Q: What does GFN1-xTB (tight binding) give for SnSi [F-43m]?
A: The unit cell volume is 219.5 Å³, the number of formula units Z is 4 and the volume per atom is 27.43 Å³.